DFT results

Formula  Space group  Functional  Result
Hf2ZrSnS8  I-42m  DFT (r2SCAN)  cell volume V 498.1 Å³; number of atoms in the cell 24; volume per atom 20.75 Å³
Sr3MnSb2O9  P-3m1  r2SCAN+U  cell volume V 197.2 Å³; number of atoms in the cell 15; volume per atom 13.15 Å³
U2As3  P4/nmm  DFT (PBE)  cell volume V (10 atoms) 225.2 Å³
CuSbF4  Cmmm  PBE+rVV10L  cell volume V (Z = 2) 181.9 Å³; volume per atom 15.16 Å³
NaCl-type hafnium monocarbide  -  DFT-LDA  cell volume V (Z = 4) 95.97 Å³
Co2PdMn  P21/m  DFT (PBEsol)  cell volume V (8 atoms) 92.12 Å³; volume per atom 11.52 Å³
Mg2Cd3S3Te2  R3m  DFT (PBEsol)  cell volume V (hexagonal axes, 30 atoms) 827.6 Å³; volume per atom 27.59 Å³
AuTeO4  Cmmm  r2SCAN+rVV10  cell volume V 169.0 Å³; number of atoms in the cell 12
Sc3Cu  Cmcm  DFT (PBEsol)  cell volume V (Z = 4) 325.7 Å³
Rh2IrZn  P4/mmm  DFT (r2SCAN)  cell volume V (Z = 1) 54.92 Å³; volume per atom 13.73 Å³
MnCu2SnTe3Se  Cm  SevenNet-0 (machine-learned potential)  cell volume V 454.5 Å³; number of atoms in the cell 16; volume per atom 28.41 Å³
2H-tin(IV) sulfide  -  r2SCAN+D3(BJ)  cell volume V (Z = 1) 69.04 Å³